First-principles data

crystal & space group & functional & cell volume V [Å³] & number of formula units Z \\
\hline
HfPt2Se2S3Te & Cm & r2SCAN+D3(BJ) & 403.3 & 2 \\